Computed values

Compound & Space group & Theory & Remark & Result \\
\hline
Ba3HfSe5 & C2/m & r²SCAN & - & unit cell volume 1165 Å³; number of formula units Z 4; volume per atom 32.35 Å³ \\
La$_{3}$O$_{2}$S & P$\bar{3}$m1 & PBEsol+D3(BJ) & - & unit cell volume (Z = 1) 110.1 Å³ \\
Br$_{5}$ClKV & Imm2 & HSE06 & - & unit cell volume (Z = 2) 551.9 Å³ \\
Zn2STe & I-42d & r²SCAN & - & unit cell volume (16 atoms) 379.2 Å³ \\
gaspéite (CNiO$_{3}$) & - & GGA-PBE & not the ground state & unit cell volume (hexagonal axes, Z = 6) 277.0 Å³; volume per atom 9.232 Å³ \\
9R-BaO$_{3}$Ru & R$\bar{3}$m & r²SCAN & - & unit cell volume (hexagonal axes, 45 atoms) 617.3 Å³ \\
AsCu$_{3}$Mg$_{2}$ & R$\bar{3}$m & MACE-MPA-0 (machine-learned potential) & - & unit cell volume (hexagonal axes) 278.5 Å³; number of atoms in the cell 18 \\
Se & Pbca & rev-vdW-DF2 & - & unit cell volume (12 atoms) 322.7 Å³ \\
BaSr2Ge3O9 & P-1 & r²SCAN & - & unit cell volume 464.7 Å³; number of atoms in the cell 30 \\
MoNb & R$\bar{3}$m & GGA-PBE & - & unit cell volume (hexagonal axes, 6 atoms) 103.9 Å³; volume per atom 17.32 Å³ \\
AcNaO$_{4}$V & P4/nmm & r²SCAN & - & unit cell volume 187.3 Å³; number of formula units Z 2; volume per atom 13.38 Å³ \\
Sm2Co7B3 & P6/mmm & r²SCAN & - & unit cell volume 282.0 Å³; number of formula units Z 2 \\
ZnN2O6 & Pa-3 & PET-OMat-S+D3(BJ) (machine-learned potential) & - & unit cell volume 431.7 Å³; number of atoms in the cell 36; volume per atom 11.99 Å³ \\
In7AlSb8 & F-43m & HSE06 & - & unit cell volume (64 atoms) 2194 Å³ \\
B6N5P & Cm & LDA & - & unit cell volume (24 atoms) 255.3 Å³ \\
CaIn$_{2}$Sn$_{8}$Sr & C2/m & HSE06 & - & unit cell volume (24 atoms) 690.2 Å³ \\
AlAs$_{4}$B$_{3}$ & P$\bar{6}$m2 & SevenNet-l3i5+D3(BJ) (machine-learned potential) & - & unit cell volume 155.6 Å³; number of atoms in the cell 8 \\
S$_{5}$Ta$_{2}$ & Cmmm & r²SCAN & - & unit cell volume 344.0 Å³; number of formula units Z 2; volume per atom 24.57 Å³ \\
P$_{2}$Si$_{3}$ & Imma & r²SCAN & - & unit cell volume 450.4 Å³; number of atoms in the cell 20; volume per atom 22.52 Å³ \\
CdSe$_{2}$Zn & P3m1 & MACE-MPA-0 (machine-learned potential) & - & unit cell volume 107.5 Å³; number of formula units Z 1 \\
Co$_{4}$Nb$_{8}$Sb$_{3}$Sn & Cm & PET-OMat-S (machine-learned potential) & - & unit cell volume 567.8 Å³; number of atoms in the cell 32; volume per atom 17.74 Å³ \\
Ag$_{2}$SbSeTe$_{2}$ & Cmc2$_{1}$ & GGA-PBEsol & - & unit cell volume 689.7 Å³; number of atoms in the cell 24; volume per atom 28.74 Å³ \\
ZrTiGe2O8 & Immm & MACE-MPA-0 (machine-learned potential) & - & unit cell volume 261.4 Å³; number of formula units Z 2 \\
AuGaIn & P4/nmm & r²SCAN & - & unit cell volume (6 atoms) 127.7 Å³; volume per atom 21.29 Å³ \\
In5GaPAs5 & P3m1 & PET-OMat-S+D3(BJ) (machine-learned potential) & - & unit cell volume 325.8 Å³; number of formula units Z 1 \\
LuRu$_{3}$Ta$_{2}$ & P4/mmm & OFR2 & - & unit cell volume 97.94 Å³; number of atoms in the cell 6 \\
ScPb2TaO6 & P4/mbm & GGA-PBEsol & - & unit cell volume (Z = 2) 265.0 Å³ \\
In$_{4}$PdRh$_{3}$ & Im$\bar{3}$m & r2SCAN+rVV10 & - & unit cell volume 263.8 Å³; number of atoms in the cell 16 \\
ordered Ga$_{1.5}$Al$_{0.5}$O$_{3}$ & Cm & MACE-MPA-0+D3(BJ) (machine-learned potential) & - & unit cell volume (20 atoms) 209.3 Å³ \\
full-Heusler AlFe$_{2}$Nb & Fm$\bar{3}$m & r²SCAN & - & unit cell volume (Z = 4) 202.5 Å³ \\
TiGeO4 & I41/a & vdW-DF3-opt2 & - & unit cell volume (Z = 4) 229.5 Å³ \\
AcB$_{2}$C$_{2}$Th & C2/m & r²SCAN & - & unit cell volume (24 atoms) 403.9 Å³ \\